{"formula": "KScTe2", "sg": "P63/mmc", "xc": "BEEF-vdW", "cell volume V [Å³]": 270.6, "number of atoms in the cell": 8, "volume per atom [Å³]": 33.82}
{"formula": "Zn2AlCr3O8", "sg": "R-3m", "xc": "r2SCAN meta-GGA", "unit cell volume (hexagonal axes, 42 atoms) [Å³]": 422.5, "volume per atom [Å³]": 10.06}
{"formula": "LuYN2", "sg": "R-3m", "xc": "r2SCAN meta-GGA", "cell volume (hexagonal axes) [Å³]": 167.6, "number of atoms in the cell": 12}
{"formula": "VMoSn3Te10", "sg": "Cm", "xc": "r2SCAN meta-GGA", "remark": "doubtful", "conventional cell volume (Z = 2) [Å³]": 931.5, "volume per atom [Å³]": 31.05}
{"formula": "Al4GeO8", "sg": "P21", "xc": "r2SCAN meta-GGA", "unit cell volume (78 atoms) [Å³]": 871.3}
{"formula": "Mg4NbO5", "sg": "I4/m", "xc": "PET-OMat-S (machine-learned potential)", "unit cell volume (20 atoms) [Å³]": 208.9, "volume per atom [Å³]": 10.45}
{"formula": "SrTiZn6Ge3", "sg": "P-6", "xc": "BLYP", "unit-cell volume [Å³]": 205.2, "number of atoms in the cell": 11}
{"formula": "Zr8Ru2N5", "sg": "P-3m1", "xc": "r2SCAN meta-GGA", "unit cell volume [Å³]": 218.1, "number of atoms in the cell": 15}
{"formula": "Na2AgBiS4", "sg": "I-4", "xc": "DFT (PBEsol)", "remark": "doubtful: it relaxed to a cell whose proportions differ from the given one's by over 8%", "conventional cell volume (Z = 2) [Å³]": 432.1}
{"formula": "YCo3Si", "sg": "P4mm", "xc": "r2SCAN meta-GGA", "unit cell volume [Å³]": 75.00, "number of formula units Z": 1}
{"formula": "zircon-type LaPO4", "xc": "r2SCAN meta-GGA", "unit-cell volume (Z = 4) [Å³]": 331.0}
{"formula": "BiWSbO6", "sg": "C2", "xc": "r2SCAN meta-GGA", "volume of the unit cell (Z = 4) [Å³]": 508.7}
{"formula": "LiCo6P4", "sg": "P-6m2", "xc": "DFT (PBEsol)", "cell volume V [Å³]": 120.5, "number of formula units Z": 1, "volume per atom [Å³]": 10.95}
{"formula": "RbMgRhH6", "sg": "F-43m", "xc": "mBEEF", "volume of the conventional unit cell [Å³]": 425.4, "number of formula units Z": 4}
{"formula": "FeIn2S4", "sg": "I-42m", "xc": "DFT (PBEsol)", "conventional cell volume (Z = 2) [Å³]": 332.3}
{"formula": "HfGeO4", "sg": "I41/amd", "xc": "DFT (PBE)", "cell volume V (Z = 4) [Å³]": 287.0}